DFT results

According to HSE06, the Ca 2p3/2 photoelectron line of cubic TiCaO₃ has a BE relative to the VBM of 344.38 eV.

At the HSE06 level, the La 3d5/2 photoelectron line of YLaO₃ in Ibca, no. 73 shows a BE relative to the VBM of 826.47 eV.

According to r2SCAN, the O 1s photoelectron line of alpha-Al₂O₃ in R3̄c, no. 167 (reference: IrO2, in space group 136) has a BE relative to the VBM of 528.72 eV, a BE shift of -1.28 eV, an initial-state BE shift of -4.09 eV and a final-state screening contribution to the chemical shift of 2.80 eV.

According to r2SCAN, the Zn 2p core level of BaZnF4 in Cmc21 (reference: zinc, in space group 194) has a BE relative to the VBM of 1019.39 eV, a BE shift of -2.41 eV, an initial-state BE shift of -5.70 eV and a final-state screening contribution to the chemical shift of 3.28 eV.

At the HSE06 level, the O 1s photoelectron line of Sc₂Pt₂O₇ in Fd3̄m, no. 227 shows a BE relative to the VBM of 527.39 eV.